Calculated properties

compound & symmetry & theory & result \\
\hline
Zr2Fe2Al & C2/m & OFR2 & unit-cell volume (Z = 2) 158.4 Å³ \\
RuSi & No. 166 & DFT (LDA) & unit-cell volume (hexagonal axes) 72.73 Å³; number of atoms in the cell 6; volume per atom 12.12 Å³ \\